Simulation summary

At the DFT (PBEsol) level, fluorite-type nickel disilicide shows a cell volume of 156.5 Å³ and a number of atoms in the cell of 12.
According to rVV10, half-Heusler BiPtLu has a cell volume of 305.9 Å³, a number of formula units Z of 4 and a volume per atom of 25.49 Å³.
According to r2SCAN+U, Ni2BaF6 (Pnma) has a conventional cell volume of 501.1 Å³ and a number of atoms in the cell of 36.
At the HSE06 hybrid DFT level, BiScO4 (P2/c) shows a unit cell volume of 150.0 Å³, a number of formula units Z of 2 and a volume per atom of 12.50 Å³.
According to Stillinger-Weber (force field), ZnHg3Se4 (R3m) has a unit-cell volume (hexagonal axes) of 639.3 Å³ and a number of formula units Z of 3.
At the PBE+D3(BJ) level, SnSSe (C2/m) shows a unit-cell volume of 579.1 Å³, a number of formula units Z of 8 and a volume per atom of 24.13 Å³.
According to DFT (PBE), Cr3Ge (Pm-3m) has a cell volume V (Z = 1) of 49.26 Å³.
At the DFT (PBEsol) level, NaB6 (Pm-3m) shows a conventional cell volume of 71.40 Å³ and a number of formula units Z of 1.
According to DFT (PBE), CrKSe2 (R-3m) has a volume of the conventional unit cell (hexagonal axes, Z = 3) of 287.0 Å³.
According to MACE-MPA-0+D3(BJ) (machine-learned potential), ordered Sn0.5Si0.5O2 (Cc) has a unit-cell volume (24 atoms) of 388.6 Å³.
At the rigid-ion Morse (force field) level, Sn3ZrO8 (I-42m) shows a unit cell volume (Z = 2) of 274.4 Å³.
According to r2SCAN+D3(BJ), Sc3As2S (Immm) has a unit cell volume of 230.7 Å³ and a number of formula units Z of 2.
According to r2SCAN meta-GGA, Zn4CsP3 (P4/mmm) has a conventional cell volume (Z = 1) of 171.5 Å³.
At the DFT-LDA level, Re2VAl (F-43m) shows a cell volume V of 220.6 Å³ and a number of formula units Z of 4.
According to DFT-LDA, PbCdS2 (P-4m2) has a volume of the conventional unit cell (4 atoms) of 113.2 Å³.
At the MACE-MPA-0 (machine-learned potential) level, Al2B3As3Sb2 (Imm2) (remark: doubtful: it relaxed to a cell whose proportions differ from the given one's by over 8%) shows a unit-cell volume of 378.9 Å³, a number of formula units Z of 2 and a volume per atom of 18.94 Å³.
According to PET-OMat-S (machine-learned potential), Ti2CoGe (Pmc21) has a unit-cell volume of 119.7 Å³ and a number of formula units Z of 2.
According to r2SCAN meta-GGA, Pd5HfP (P4/mmm) has a volume of the conventional unit cell (Z = 1) of 108.8 Å³ and a volume per atom of 15.54 Å³.
At the r2SCAN+D3(BJ)-ATM level, GaNaCs2Br6 (Fm-3m) shows a conventional cell volume of 1288 Å³, a number of formula units Z of 4 and a volume per atom of 32.19 Å³.
At the DFT (PBE) level, vanadium trichloride (Fddd) shows a conventional cell volume of 1638 Å³ and a number of atoms in the cell of 64.
At the HSE06+D3 level, PbF3 (P-31c) shows a unit-cell volume of 305.1 Å³ and a number of formula units Z of 4.
At the PBE+U level, Al2EuSb4 (Pnma) shows a cell volume V of 850.1 Å³ and a number of atoms in the cell of 28.
According to PET-OMat-S (machine-learned potential), magnesium dioxide (Pa-3) has a cell volume V of 117.7 Å³ and a number of atoms in the cell of 12.
At the SevenNet-0 (machine-learned potential) level, ordered Cd0.5Zn0.5Te (Cm) shows a unit-cell volume (16 atoms) of 524.2 Å³.
At the SOGGA level, NiIrScMg (F-43m) shows a cell volume V (16 atoms) of 238.6 Å³ and a volume per atom of 14.91 Å³.
According to r2SCAN meta-GGA, BiLi3SiO5 (Pna2_1) has a conventional cell volume of 463.6 Å³ and a number of formula units Z of 4.
According to revTPSS, Ga4AlAs5 (I-4) has a unit-cell volume of 457.4 Å³ and a number of formula units Z of 2.
According to MACE-MPA-0 (machine-learned potential), CuMgO2 (Pmn2_1) has a volume of the unit cell (Z = 2) of 95.63 Å³ and a volume per atom of 11.95 Å³.
At the Tersoff (force field) level, Ge5Si9 (R3m) shows a cell volume (hexagonal axes) of 878.1 Å³ and a number of formula units Z of 3.
At the r2SCAN+rVV10 level, BaTe (P63/mmc) shows a unit cell volume of 174.6 Å³, a number of formula units Z of 2 and a volume per atom of 43.64 Å³.
According to HSE06+D3, yttrium oxide iodide (R-3m) has a unit cell volume (hexagonal axes, 18 atoms) of 425.7 Å³.
At the vdW-DF-cx level, BaSnI (P-3m1) shows a volume of the conventional unit cell of 248.8 Å³ and a number of formula units Z of 2.